- KFeCr2O8 (C2/m): r²SCAN cell volume V (24 atoms) 361.2 Å³, volume per atom 15.05 Å³
- Sn3S2Se4 (P-3m1): HSE06+D3 cell volume V 229.4 Å³, number of formula units Z 1, volume per atom 25.49 Å³
- ZrTaGa4Al6 (I-42m): r²SCAN cell volume V (Z = 2) 417.3 Å³
- Ge1 Ni1 Si1 Zr2 (C2/m): r²SCAN cell volume V 329.0 Å³, number of formula units Z 4, volume per atom 16.45 Å³
- ordered Hg<sub>0.2</sub>Zn<sub>0.8</sub>Te (Imm2): SG4 cell volume V 581.5 Å³, number of atoms in the cell 20
- BaPb2Hf3O9 (Cmmm): GGA-PBEsol cell volume V 423.3 Å³, number of formula units Z 2, volume per atom 14.11 Å³
- Al1 Ge1 Pt5 (P4/mmm): PET-OMAD-S (machine-learned potential) cell volume V 107.2 Å³, number of atoms in the cell 7, volume per atom 15.31 Å³
- Cu1 Li6 Zn1 (P-6m2): PET-OMAD-S (machine-learned potential) cell volume V (Z = 1) 124.5 Å³